DFT results

With r2SCAN+rVV10, we obtain for amorphous Si₀.₅₁Li₀.₃₄Ge₀.₁₅O₁.₄₉ (remark: a learned potential made the glass) a harmonic heat capacity (100 K) of 0.281 J/(g K), a harmonic heat capacity (150 K) of 0.445 J/(g K), a harmonic heat capacity (200 K) of 0.580 J/(g K), a harmonic heat capacity (250 K) of 0.689 J/(g K), a harmonic heat capacity (300 K) of 0.777 J/(g K) and a harmonic heat capacity (400 K) of 0.904 J/(g K).
With r2SCAN+rVV10, we obtain for amorphous Te₀.₅₂Si₀.₄₈ (remark: a learned potential made the glass) a harmonic heat capacity (100 K) of 0.181 J/(g K), a harmonic heat capacity (150 K) of 0.224 J/(g K), a harmonic heat capacity (200 K) of 0.252 J/(g K), a harmonic heat capacity (250 K) of 0.269 J/(g K), a harmonic heat capacity (300 K) of 0.280 J/(g K) and a harmonic heat capacity (400 K) of 0.293 J/(g K).
Calculations on amorphous Bi₀.₅₈Nb₀.₄₂O₁.₉₂ with r2SCAN+rVV10 (remark: a learned potential made the glass) yield a harmonic heat capacity (100 K) of 0.150 J/(g K), a harmonic heat capacity (150 K) of 0.207 J/(g K), a harmonic heat capacity (200 K) of 0.250 J/(g K), a harmonic heat capacity (250 K) of 0.281 J/(g K), a harmonic heat capacity (300 K) of 0.303 J/(g K) and a harmonic heat capacity (400 K) of 0.331 J/(g K).
With r2SCAN+rVV10, we obtain for amorphous Hf70La23Y7 oxynitride with 43% N (remark: a learned potential made the glass) a harmonic heat capacity (100 K) of 0.124 J/(g K), a harmonic heat capacity (150 K) of 0.175 J/(g K), a harmonic heat capacity (200 K) of 0.215 J/(g K), a harmonic heat capacity (250 K) of 0.244 J/(g K), a harmonic heat capacity (300 K) of 0.265 J/(g K) and a harmonic heat capacity (400 K) of 0.291 J/(g K).
With r2SCAN+rVV10, we obtain for amorphous Se₀.₆₃Si₀.₂₃Ge₀.₁₄ (remark: a learned potential made the glass) a harmonic heat capacity (500 K) of 0.362 J/(g K) and a harmonic heat capacity (600 K) of 0.366 J/(g K).
Calculations on amorphous Bi₀.₄₉Ti₀.₃₁Nb₀.₂O₁.₈₆ with r2SCAN+rVV10 (remark: a learned potential made the glass) yield a harmonic heat capacity (100 K) of 0.158 J/(g K), a harmonic heat capacity (150 K) of 0.224 J/(g K), a harmonic heat capacity (200 K) of 0.274 J/(g K), a harmonic heat capacity (250 K) of 0.311 J/(g K), a harmonic heat capacity (300 K) of 0.337 J/(g K) and a harmonic heat capacity (400 K) of 0.371 J/(g K).
Calculations on amorphous aluminum silicon oxynitride (Al₀.₆Si₀.₄O₁.₀₁₆N₀.₄₅₆) with r2SCAN+rVV10 (remark: a learned potential made the glass) yield a harmonic heat capacity (500 K) of 0.991 J/(g K) and a harmonic heat capacity (600 K) of 1.05 J/(g K).
Calculations on amorphous Zr₀.₆Ta₀.₂₃Ge₀.₁₇O₂.₁₂ with r2SCAN+rVV10 (remark: a learned potential made the glass) yield a harmonic heat capacity (500 K) of 0.482 J/(g K) and a harmonic heat capacity (600 K) of 0.499 J/(g K).
With r2SCAN+rVV10, we obtain for amorphous Y₀.₉Hf₀.₁Ox (remark: a learned potential made the glass) a harmonic heat capacity (500 K) of 0.476 J/(g K) and a harmonic heat capacity (600 K) of 0.488 J/(g K).
Calculations on amorphous Hf₀.₇₆La₀.₁₄Al₀.₁Ox with r2SCAN+rVV10 (remark: a learned potential made the glass) yield a harmonic heat capacity (500 K) of 0.341 J/(g K) and a harmonic heat capacity (600 K) of 0.353 J/(g K).
With r2SCAN, we obtain for Ni₀.₆₃Ti₀.₂₁P₀.₁₆ glass (remark: a learned potential made the glass) a harmonic heat capacity (100 K) of 0.249 J/(g K), a harmonic heat capacity (150 K) of 0.340 J/(g K), a harmonic heat capacity (200 K) of 0.390 J/(g K), a harmonic heat capacity (250 K) of 0.418 J/(g K), a harmonic heat capacity (300 K) of 0.435 J/(g K) and a harmonic heat capacity (400 K) of 0.454 J/(g K).
Calculations on amorphous Se₀.₇₈Ge₀.₁₄As₀.₀₈ with r2SCAN+rVV10 (remark: a learned potential made the glass) yield a harmonic heat capacity (100 K) of 0.221 J/(g K), a harmonic heat capacity (150 K) of 0.264 J/(g K), a harmonic heat capacity (200 K) of 0.285 J/(g K), a harmonic heat capacity (250 K) of 0.297 J/(g K), a harmonic heat capacity (300 K) of 0.304 J/(g K) and a harmonic heat capacity (400 K) of 0.311 J/(g K).